Computed values

According to r2SCAN, Ni substituting for Cu (site 1 of 2) in LaCu6In6 [C2/m] (1 in 12) has a mean density of states in a window of roughly ±0.4 eV centred on E_F of 0.281 states/eV per atom.

According to r2SCAN, Ba7Ru4O15Cl2 [R-3m] has a N(E_F) of 0.079 per eV per atom.

At the r2SCAN level, In2 O6 W1 [Pnnm, no. 58] shows a slope of E_g versus pressure of 12.9 meV/GPa, a theoretical change in band gap per unit volumetric strain of -1.38 eV, a theoretical dE_g^dir/d ln V of -1.38 eV and a bulk modulus −V(∂P/∂V) of 107 GPa.

As measured, Ta (Im-3m) has a = 3.296 Å (polycrystal, 298 K). At the LDA level, tantalum metal [Im-3m, no. 229] shows a cell parameter a of 3.253 Å.

According to r2SCAN, VCoPdPt [I-4m2] has a density of states at the Fermi energy including spin-orbit interaction of 0.51 per eV per atom.

At the r2SCAN with HSE06 band edges level, interstitial H in Y4Al2O9 [P21/c] (in the growth that favours it most) shows a charge-state +1 formation energy (E_F at the VB maximum) of -2.36 eV and a charge-state -1 formation energy (E_F at the VB maximum) of 5.45 eV.

At the G0W0@r2SCAN, before the exciton level, SrCdHf2O6 [Cmcm] shows a theoretical G₀W₀ quasiparticle gap (excitonic effects neglected) of 5.11 eV.

At the r2SCAN+rVV10 level, a-B2O3-SiO2-Al2O3-CaO (35.2 mol% B2O3, 8.5 mol% CaO and 5.6 mol% Al2O3, balance SiO2) (remark: a learned potential made the glass) shows a phonon heat capacity C_v(500 K) in the harmonic approximation of 1.07 J g⁻¹ K⁻¹ and a phonon heat capacity C_v(600 K) in the harmonic approximation of 1.15 J g⁻¹ K⁻¹.

At the r2SCAN level, Be2 Cl6 Ga1 Na1 [C2/c, no. 15] shows a shortest Be–Cl distance of 1.98 Å, a shortest Na–Cl distance of 2.73 Å and a shortest Ga–Cl distance of 2.93 Å.

At the r2SCAN level, Ga2 Nb1 Pt8 [C2/m, no. 12] shows a density of states at the Fermi energy including spin-orbit interaction of 0.70 per eV per atom.

According to r2SCAN + spin-orbit coupling, n-type carriers in Na4 O3 Sn1 [Cc, no. 9] has a Seebeck coefficient at 900 K and a carrier concentration of 1e+18 cm⁻³ of -691 μV K⁻¹, a Seebeck coefficient at 900 K and a carrier concentration of 1e+19 cm⁻³ of -493 μV K⁻¹, a Seebeck coefficient at 900 K and a carrier concentration of 1e+20 cm⁻³ of -296 μV K⁻¹ and a Seebeck coefficient at 900 K and a carrier concentration of 1e+21 cm⁻³ of -117 μV K⁻¹.

At the r2SCAN with HSE06 band edges level, a N-for-O substitution (N_{O}) in Li4 Nb1 O12 Ta3 [R3, no. 146] (site 9b at 0.05 0.34 0.61) shows a PL FWHM (300 K, electron capture, initial charge 0) of 0.74 eV.

At the r2SCAN level, Ni2AgGa2 [P4/mbm] shows a ρ × λ (worst axis) of 16.1 ×10⁻¹⁶ Ω m².

At the HSEsol level, Se4 Te1 Zn5 [I-4m2, no. 119] (-1% biaxial strain in the (100) plane) shows a theoretical band gap of 2.01 eV.

At the r2SCAN level, Mg4 Mn1 S5 [C2/m, no. 12] shows a C11 of 157 GPa, a C12 of 41.9 GPa, a C13 of 43.7 GPa, a C22 of 155 GPa, a C23 of 45.1 GPa and a C33 of 153 GPa.

At the r2SCAN+U level, Co2 Li1 O4 [P2/m, no. 10] (at 600 K) shows a median phonon group velocity (heat-carrying modes, minimum-κ direction) of 2.1 km/s and a median relaxation time of heat-carrying phonons along the lowest-κ direction of 3.0 ps.

At the HSE06 level, a-Si0.55Mg0.45O0.91N0.43 (remark: a learned potential made the glass) shows a theoretical band gap (tail states included) of 4.282 eV.

According to TPSSh, Al1 As2 B1 [P-4m2, no. 115] has a theoretical band gap of 1.28 eV.

At the r2SCAN+rVV10 level, Ba2 Bi1 N1 Rh1 [P4/mmm, no. 123] shows a Bader volume averaged over Ba sites of 27.0 Å3, a Bader volume averaged over Rh sites of 26.3 Å3, a Bader volume averaged over Bi sites of 43.4 Å3 and a Bader volume averaged over N sites of 14.3 Å3.

According to r2SCAN, Cu1 Mg1 Sc1 Zn1 [F-43m, no. 216] has a shortest Mg–Cu distance of 2.79 Å, a shortest Sc–Cu distance of 2.79 Å and a shortest Sc–Zn distance of 2.79 Å.

According to r2SCAN+rVV10, Ba2 S6 U1 [P4_2/nmc, no. 137] has a magnetization of 0.10 T.

At the LDA level, Cu3AsSe4 [Pmn21] shows a mean density of states in a window of roughly ±0.4 eV centred on E_F of 0.366 states/eV per atom.

According to HSE06, Ta on Zr's site next to interstitial H in monoclinic ZrO2 [P21/c] has an E_bind (Fermi level at the host's own trapped hole's level, positive means attraction) of -0.11 eV, an E_bind (Fermi level in the middle of the gap, positive means attraction) of -0.11 eV, an E_bind (Fermi level at the conduction band minimum, positive means attraction) of 0.13 eV and an E_bind (neutral pair from neutral constituents, positive means attraction) of 2.04 eV.

According to r2SCAN, Ir2 P2 Sr1 [P3_221, no. 154] (at 600 K) has a frequency at 50% cumulative lattice thermal conductivity for 100 nm grains of 59 cm⁻¹ and a frequency at 90% cumulative lattice thermal conductivity for 100 nm grains of 108 cm⁻¹.